Simulation summary

| compound | symmetry | case | theory | result |
|---|---|---|---|---|
| Pb$_2$SnSeTe$_2$ | Immm, orthorhombic | - | PET-OMat-S (machine-learned potential) | energy of formation -0.41 eV per atom |
| C$_8$H$_{12}$CuN$_4$O$_6$V$_2$ | P2$_1$/c, monoclinic | - | r2SCAN+rVV10 | electrons per atom (filled shells, Cu 3d) 9.2; band centre from the valence band top (filled shells, Cu 3d) -2.22 eV; electrons per atom (filled shells, V 3d) 3.0; band centre from the valence band top (filled shells, V 3d) -3.90 eV; electrons per atom (filled shells, C 2p) 2.8; band centre from the valence band top (filled shells, C 2p) -5.11 eV |
| R$\bar{3}$m NaHoS$_2$(10$\bar{1}$4) covered by R$\bar{3}$m LaCuO$_2$(01$\bar{1}$2) | - | - | r2SCAN+rVV10 | work of separation 1.02 J/m²; shortest distance across 2.20 Å; interface dipole -0.82 eV |
| Fe2Rh | P-3m1 | - | DFT-r2SCAN | volume 12.9 Å³ per atom |
| Ba8PdPt2In | P2/m | - | DFT-r2SCAN | shear modulus 8.0 GPa; Young's modulus 21.1 GPa; Poisson ratio 0.33; density 4.96 g/cm³; hydrostatic bulk modulus 20.1 GPa; universal anisotropy index 0.88 |
| V$_6$NS$_2$ | C2/m, monoclinic | - | DFT-r2SCAN | field gradient Vzz (N) 0.99 ×10²¹ V/m²; field gradient's asymmetry (N) 0.43; quadrupole coupling size (N) 0.488 MHz; highest NQR line (N) 0.419 MHz; field gradient Vzz (S) -2.04 ×10²¹ V/m²; field gradient's asymmetry (S) 0.69 |
| RhCu3H | P3m1 | - | DFT (LDA) | density 9.93 g/cm³; energy above competing phases 31 meV/atom; states at Fermi level 0.37 per eV per atom |
| Co$_2$Al$_3$ | P6$_3$/mmc, hexagonal | at 6 GPa | PET-OMAD-S (machine-learned potential) | volume 13.8 Å³ per atom |
| SrLaMgTaO$_6$ | Pc, monoclinic | - | DFT-r2SCAN | elastic constant (C44) 99.0 GPa; elastic constant (C55) 94.1 GPa; elastic constant (C66) 71.6 GPa; elastic constant (C15) 2.6 GPa; elastic constant (C25) 0.2 GPa; elastic constant (C35) -0.7 GPa |
| Hf$_3$NiSi$_3$ | C2/m, monoclinic | - | DFT-r2SCAN | density 10.13 g/cm³; energy above competing phases -3 meV/atom; cohesive energy 6.28 eV/atom; states at Fermi level 0.37 per eV per atom |
| NdHo$_3$S$_6$ | P2$_1$/m, monoclinic | - | DFT-r2SCAN | electrons per atom (filled shells, Nd 5d) 1.8; electrons per atom (filled shells, Ho 5d) 1.8; electrons per atom (filled shells, S 3p) 4.7; band centre from the valence band top (filled shells, S 3p) -2.19 eV |
| EuAmV$_2$O$_8$ | I$\bar{4}$m2, tetragonal | - | DFT-HSE06 | theoretical least direct gap 1.68 eV |